First-principles data

- Na2CdSnS4 [C2, No. 5]: r2SCAN meta-GGA atomisation energy per atom 3.23 eV/atom
- Pb7O4(BO3)Br3 [C2/c, No. 15]: r2SCAN meta-GGA atomisation energy per atom 4.23 eV/atom
- dolomite (calcium magnesium dicarbonate): r2SCAN meta-GGA atomisation energy per atom 5.92 eV/atom
- Ca3ZrSi2O9 [P21/c, No. 14]: r2SCAN meta-GGA atomisation energy per atom 6.52 eV/atom